Calculated properties

monoclinic GaAlS3 (space group #9), (010) surface plane, terminated by GaS (out of GaAlS3) over AlS2 (out of GaAlS3) and GaAlS3, from the bulk band edges by DFT-HSE06 -> surface electron affinity (EA) 3.23 eV